Formula	Space group	Method	Result
In2Al2P3Sb	Cm	r2SCAN+D3(BJ)-ATM	unit cell volume 395.7 Å³; number of formula units Z 2
Sr2CuAgZn	Cm	MACE-MPA-0 (machine-learned potential)	unit-cell volume 262.7 Å³; number of formula units Z 2
Pd3C2	P-31m	DFT-r2SCAN	conventional cell volume (60 atoms) 789.6 Å³
MgPtPdSn	Pmmm	DFT-PBEsol	unit-cell volume (4 atoms) 66.40 Å³
Ta4Co3IrGe4	Pm	DFT-r2SCAN	cell volume V (12 atoms) 170.9 Å³
Mg2Ir3As	P63/mmc	DFT-PBEsol	volume of the unit cell (12 atoms) 189.4 Å³
BaCu2Sn2	C2/m	DFT-HSE06	cell volume V 246.9 Å³; number of formula units Z 2
Li5AgH4At2	C222	optB88-vdW	volume of the unit cell 389.9 Å³; number of formula units Z 2
Ce2NiPuS5	Cmc21	DFT-r2SCAN	unit-cell volume (36 atoms) 775.4 Å³; volume per atom 21.54 Å³
LiSc2Rh3	P4/mmm	DFT-r2SCAN	volume of the conventional unit cell (Z = 1) 90.84 Å³
LiV3Zn2B4	Pmmm	DFT-r2SCAN	unit cell volume 101.0 Å³; number of atoms in the cell 10; volume per atom 10.10 Å³
Zr6Tc5Pt	Immm	DFT-r2SCAN	cell volume 424.8 Å³; number of formula units Z 2